DFT results

LaPd2Ti4 in No. 129 by DFT (r2SCAN) → unit cell volume (Z = 2) 271.3 Å³